Simulation summary

* NbTiPt2S8 (C2/m): rVV10 unit-cell volume 475.8 Å³, number of atoms in the cell 24
* cubic rubidium germanium tribromide (Pm-3m): PBEsol (remark: doubtful) unit-cell volume (5 atoms) 160.1 Å³
* ZrSSe (P3m1): optB88-vdW unit-cell volume 73.36 Å³, number of formula units Z 1
* Mn2Ni2Au (P4/mbm): SevenNet-l3i5 (machine-learned potential) (remark: doubtful: it relaxed to a cell whose proportions differ from the given one's by over 8%) unit-cell volume 135.9 Å³, number of formula units Z 2
* Hf2Mn3Fe (R-3m): PET-OMat-S (machine-learned potential) unit-cell volume (hexagonal axes) 252.9 Å³, number of formula units Z 3
* AlNiCu4 (P4/mmm): r2SCAN+rVV10 unit-cell volume (Z = 1) 69.43 Å³
* Sc3Hf (Immm): r²SCAN unit-cell volume 190.7 Å³, number of atoms in the cell 8
* titanium(IV) oxide (TiO2) (Fd-3m): revPBE unit-cell volume 599.1 Å³, number of formula units Z 8
* MgCd2ZnO4 (P3m1): MACE-MPA-0+D3(BJ) (machine-learned potential) unit-cell volume 113.7 Å³, number of formula units Z 1, volume per atom 14.21 Å³
* Li3CuHgZnSnSiS8 (P2): r²SCAN unit-cell volume 331.4 Å³, number of formula units Z 1, volume per atom 20.71 Å³
* In2GaSe3 (P1): LDA unit-cell volume (12 atoms) 320.5 Å³
* VIr3 (I4/mmm): PBEsol unit-cell volume 109.5 Å³, number of formula units Z 2
* CsNaPdI2Br4 (I-4m2): r2SCAN+D3(BJ)-ATM unit-cell volume 609.9 Å³, number of formula units Z 2, volume per atom 33.89 Å³
* Mg2Ag2Zn (C2/m): r²SCAN unit-cell volume (Z = 4) 352.0 Å³, volume per atom 17.60 Å³
* Cd2AsBr (I-42d): PBEsol unit-cell volume 486.8 Å³, number of atoms in the cell 16
* BaMg4GeSb2 (P4/mmm): HSEsol unit-cell volume (Z = 1) 213.4 Å³
* SrAuSi3 (I4mm): LDA unit-cell volume 187.0 Å³, number of atoms in the cell 10
* Cu5Zn4Tl (P4/mmm): PBEsol unit-cell volume (10 atoms) 134.4 Å³
* Ti3Ge7TcSiF32 (Cm): r2SCAN+rVV10 unit-cell volume (88 atoms) 1241 Å³
* TlGeBr2Cl (Cm): r2SCAN+rVV10 unit-cell volume 323.0 Å³, number of atoms in the cell 10, volume per atom 32.30 Å³
* Ta2Nb2NiPd (P4mm): PBEsol unit-cell volume 95.25 Å³, number of atoms in the cell 6, volume per atom 15.88 Å³
* MgNb2N4 (Ima2): r2SCAN+rVV10 unit-cell volume (Z = 4) 344.1 Å³
* Cs3LaCl6 (Fm-3m): r2SCAN+rVV10 unit-cell volume (Z = 4) 1699 Å³, volume per atom 42.48 Å³
* Al2Ga2PAs3 (R3m): PBEsol unit-cell volume (hexagonal axes) 531.7 Å³, number of formula units Z 3, volume per atom 22.16 Å³